Calculated properties

We ran HSE06 on tetragonal SbGaO2S (space group P4mm) and found that its computed band gap is 1.80 eV.
We ran HSE06 on orthorhombic Al2TiBr8 (space group Pnnm) and found that its computed band gap is 3.05 eV.
We ran r2SCAN+rVV10 on rhombohedral PtSiBi (space group R-3m) and found that its states at the Fermi level is 0.31 per eV per atom.
When Y3Ni6Al2 (space group Im-3m) is calculated with r²SCAN, the mean Bader charge (Y) is 1.46 e, the mean Bader charge (Ni) is -1.08 e and the mean Bader charge (Al) is 1.10 e.
When trigonal Fr2KI3 (space group P-3m1) is calculated with r2SCAN+rVV10, the energy above hull is 47 meV/atom, the density is 4.47 g/cm³ and the formation energy with spin-orbit coupling is -1.669 eV/atom.
When monoclinic Nb2TaC2 (space group C2/c) is calculated with PET-OMat-S (machine-learned potential), the shear modulus (Hill average) is 135.9 GPa, the Young's modulus (Hill average) is 340.3 GPa, the Poisson's ratio (Hill average) is 0.252, the longitudinal speed of sound in a polycrystal is 6.474 km/s, the transverse speed of sound in a polycrystal is 3.729 km/s and the elastic Debye temperature is 520.6 K.
We ran r²SCAN on monoclinic AcH2F6 (space group C2/m) and found that its hole mass (along b) is 1.4 m_e, its hole mass (at 5° from c) is 5.8 m_e and its hole mass (at 5° from the normal to the bc plane) is 12 m_e.
We ran r²SCAN on W4BeB3 (space group Pmm2) and found that its states at Fermi level with spin-orbit coupling is 0.35 per eV per atom and its cohesive energy with spin-orbit coupling is 6.95 eV/atom.
We ran r2SCAN+rVV10 on the triclinic Tl4Ta2S11(010) surface (space group P-1) (S termination above Tl (out of TlS), S, S, S (out of TlS), Ta and S, from the bulk band edges) and found that its surface electron affinity is 3.49 eV.
We ran r²SCAN on Ba2Sr3Mg3 (space group Immm) and found that its elastic constant (C44) is 7.2 GPa, its elastic constant (C55) is 13.8 GPa and its elastic constant (C66) is 14.3 GPa.
When 121Sb Mössbauer spectroscopy of orthorhombic Sr3Ni6Sb4P2 (space group Immm) is calculated with r²SCAN, the isomer shift against InSb (Sb) is 0.80 mm/s, the quadrupole coupling (Sb) is -9.89 mm/s, the field gradient Vzz (Sb) is 22.6 ×10²¹ V/m² and the field gradient's asymmetry (Sb) is 0.02.
We ran HSE06+D3 on tetragonal Bi2OS2 (space group P4/nmm) (+6.75% shear strain between [001] and [100]) and found that its lowest optical phonon at the zone centre (negative if imaginary) is 21.85 cm⁻¹.